First-principles data

With HSE06, we obtain for InGa4PSb4 (I-4) a conventional cell volume (20 atoms) of 559.3 Å³. Calculations on Ba2LuPO6 (Fm-3m) with r²SCAN-L yield a conventional cell volume (40 atoms) of 507.6 Å³. With r²SCAN, we obtain for MoTcP2 (P6_3/mmc) a conventional cell volume of 113.7 Å³ and a number of atoms in the cell of 8. With r²SCAN, we obtain for Mg3STe2 (Imm2) a conventional cell volume of 355.4 Å³, a number of atoms in the cell of 12 and a volume per atom of 29.61 Å³. With PBEsol, we obtain for ZnTaNbSb3 (I2_12_12_1) a conventional cell volume of 472.7 Å³ and a number of formula units Z of 4. With HSE06, we obtain for Ge4PbC3 (P3m1) a conventional cell volume (8 atoms) of 129.2 Å³. With r²SCAN+rVV10, we obtain for PtSi2P4 (P3) a conventional cell volume of 526.1 Å³ and a number of formula units Z of 4. With rev-vdW-DF2, we obtain for GeBiSbTe4 (R3m) a conventional cell volume (hexagonal axes, 21 atoms) of 668.6 Å³. Calculations on Ba3NbFe2S9 (P-3m1) with PET-OMat-S (machine-learned potential) yield a conventional cell volume (Z = 1) of 334.8 Å³. With EAM (force field), we obtain for Fe2Co3Ni3 (R-3m) a conventional cell volume (hexagonal axes) of 270.8 Å³ and a number of formula units Z of 3. With r²SCAN, we obtain for MnMo2S4 (C2/m) a conventional cell volume of 239.5 Å³ and a number of formula units Z of 2. With PBEsol, we obtain for VPdIr4 (C2/m) a conventional cell volume of 166.4 Å³ and a number of atoms in the cell of 12. With r²SCAN, we obtain for Rb5CuBiSb (R3m) a conventional cell volume (hexagonal axes, 24 atoms) of 984.8 Å³. Calculations on double perovskite Rb2NaInF6 with PET-MAD-S 1.6 (machine-learned potential) yield a conventional cell volume (40 atoms) of 648.2 Å³. Calculations on PdSi (F-43m) with PBEsol yield a conventional cell volume of 155.7 Å³ and a number of atoms in the cell of 8. With r²SCAN+rVV10, we obtain for SiSSe (P3m1) a conventional cell volume of 59.88 Å³, a number of formula units Z of 1 and a volume per atom of 19.96 Å³. With r²SCAN, we obtain for MnFe6Co2 (C2/m) a conventional cell volume (18 atoms) of 211.7 Å³. With PBE, we obtain for Sm2V12AlSi11 (P-6m2) a conventional cell volume (Z = 1) of 389.7 Å³. With r²SCAN, we obtain for YPd5Si (P4/mmm) a conventional cell volume of 114.2 Å³ and a number of formula units Z of 1. With LDA, we obtain for CrB (P6_3/mmc) a conventional cell volume of 34.92 Å³ and a number of atoms in the cell of 4. Calculations on Mg2In3GaO8 (R-3m) with MACE-MPA-0 (machine-learned potential) yield a conventional cell volume (hexagonal axes) of 527.8 Å³, a number of formula units Z of 3 and a volume per atom of 12.57 Å³. Calculations on SiRu2O6 (P-31m) with r²SCAN yield a conventional cell volume (9 atoms) of 82.25 Å³. With r²SCAN, we obtain for Sc3SeTe2 (C2/m) a conventional cell volume of 287.6 Å³ and a number of atoms in the cell of 12. With rev-vdW-DF2, we obtain for Rb2PdBr4 (I4/mmm) a conventional cell volume of 509.3 Å³, a number of atoms in the cell of 14 and a volume per atom of 36.38 Å³.